First-principles data

ScSeO (Cmce)
functional: r²SCAN
unit cell volume: 371.8 Å³
number of atoms in the cell: 24
volume per atom: 15.49 Å³